DFT results

gamma-Sr2GeSe4 / r2SCAN+rVV10 and r2SCAN (remark: signs depend on the cell's orientation) / piezoelectric strain coefficient d15 -37.3 pC/N / piezoelectric strain coefficient d24 13.5 pC/N / piezoelectric strain coefficient d31 -15.3 pC/N / piezoelectric strain coefficient d32 3.0 pC/N / piezoelectric strain coefficient d33 10.8 pC/N
triclinic C12H16Cl4N2O6Pd in P-1 / r2SCAN+rVV10 shifted to the HSE06 gap / photon energy at which the direct absorption coefficient reaches 1 μm⁻¹ 3.13 eV / calculated absorption threshold measured from the band-gap energy 0.05 eV / photon energy at which the direct absorption coefficient reaches 10 μm⁻¹ 3.31 eV / direct absorption coefficient at 589 nm 0.00 per μm / ideal PCE at 0.5 μm absorber thickness (direct transitions only) 2.9 %
rankinite (Ca3Si2O7) / r2SCAN shifted to the HSE06 gap / long-wavelength refractive index 1.65 / ε_inf 2.73 / optical constant n at 589 nm 1.67 / static electronic birefringence 0.013 / birefringence at 589 nm 0.013 / Abbe coefficient 63; vs expt.: refractive index = 1.644 (rankinite, at 589 nm, biaxial crystal), size of the birefringence = 0.009 (rankinite, single crystal, at 589 nm)
Ti6Pt5Zn in C2/m / DFT (r2SCAN) / N(E_F) 0.65 per eV per atom
WNbNi glass (atomic ratio W:Nb:Ni = 50:32:18) / DFT (r2SCAN) (remark: a learned potential made the glass; some cells are partly ordered) / resistivity ρ at 300 K (Kubo-Greenwood) 131 μΩ-cm
trigonal HfMo2O8 in P-3m1 / GW (G₀W₀@r2SCAN) / calculated direct gap E_g^dir 5.69 eV / quasi-particle pole strength at the valence band top 0.75 / CBM quasiparticle weight Z 0.80 / calculated E_gap with SO coupling 5.54 eV / calculated smallest same-k valence-to-conduction gap with SOC 5.60 eV
monoclinic Ca3Au7Ga4 in C2/m / DFT (r2SCAN) / atomic volume 19.9 Å^3/atom
Be2TeS in I-42d, interstitial H / r2SCAN with HSE06 band edges / charge-state transition level (+/-) referenced to the VBM 1.26 eV / charge-state transition level (+/-) under the CBM 1.73 eV
LaCuSeS in P21/c, at 300 K / DFT (r2SCAN) / wavenumber below which vibrational modes carry 50% of the heat current 37 1/cm / wavenumber below which vibrational modes carry 90% of the heat current 126 1/cm
orthorhombic MgZn2S3 in Imm2, iron atom occupying a magnesium lattice site (Fe_Mg) / r2SCAN with HSE06 band edges / unpaired-electron count n_unp at a net charge of +1 5 / unpaired-electron count n_unp at a net charge of 0 4 / unpaired-electron count n_unp at a net charge of -1 3
Mg2Sn2P3As in C2 / PBEsol+D3(BJ) / min. optical phonon freq. at Γ (imag. as negative) 67.22 1/cm
monoclinic NaSr2IO6 in P2_1/c, at 300 K / DFT (r2SCAN) / third-order force as a percentage of the second-order force for classical thermal displacements 14 / percentage contribution of four-phonon processes to the scattering of heat-carrying phonons 12 / off-diagonal contribution to lattice thermal conductivity in percent 12